Calculated properties

crystal; space group; theory; result
HfPtNiZn; F-43m, no. 216; HSE12+SOC; "volume of the unit cell 242.0 Å³; number of formula units Z 4"
Rb2AuCl; Fm-3m, no. 225; rSCAN; volume of the unit cell (16 atoms) 526.6 Å³
AuIn; Pm-3m, no. 221; PBE+D3; volume of the unit cell (Z = 1) 41.44 Å³
BaRh2Zn; R3m, no. 160; DFT (r2SCAN); volume of the unit cell (hexagonal axes, 12 atoms) 278.8 Å³
MgAl2GeO6; R3, no. 146; DFT (r2SCAN); volume of the unit cell (hexagonal axes, 30 atoms) 270.6 Å³
Mn6Ir2N; I4/mmm, no. 139; DFT (r2SCAN); "volume of the unit cell 230.9 Å³; number of formula units Z 2"
Zr6AuAg; I4/mmm, no. 139; DFT (PBEsol); "volume of the unit cell 332.8 Å³; number of formula units Z 2; volume per atom 20.80 Å³"
BaCaTi2O6; Amm2, no. 38; MACE-MPA-0 (machine-learned potential); "volume of the unit cell 253.4 Å³; number of atoms in the cell 20"
Nb5W2; R-3m; DFT (r2SCAN); "volume of the unit cell (hexagonal axes) 363.3 Å³; number of formula units Z 3; volume per atom 17.30 Å³"
rhombohedral perovskite lanthanum aluminum oxide; -; DFT (r2SCAN); "volume of the unit cell (hexagonal axes) 327.3 Å³; number of formula units Z 6"
pyrite-type germanium oxide; -; DFT (PBEsol); "volume of the unit cell (Z = 4) 104.6 Å³; volume per atom 8.720 Å³"
In2F3; C2/m; PET-MAD-S 1.6 (machine-learned potential); volume of the unit cell (20 atoms) 359.3 Å³
K3RhF6; P2_1/c, no. 14; DFT (r2SCAN); "volume of the unit cell (20 atoms) 333.2 Å³; volume per atom 16.66 Å³"
HfZn3Al2Ga; C2/m, no. 12; DFT (r2SCAN); "volume of the unit cell 249.0 Å³; number of formula units Z 2"
CuNi3O4; C2/m, no. 12; r2SCAN+U; volume of the unit cell (Z = 2) 148.2 Å³
Al2PbSnO6; P4/mmm, no. 123; MACE-MPA-0 (machine-learned potential); "volume of the unit cell 142.5 Å³; number of atoms in the cell 10; volume per atom 14.25 Å³"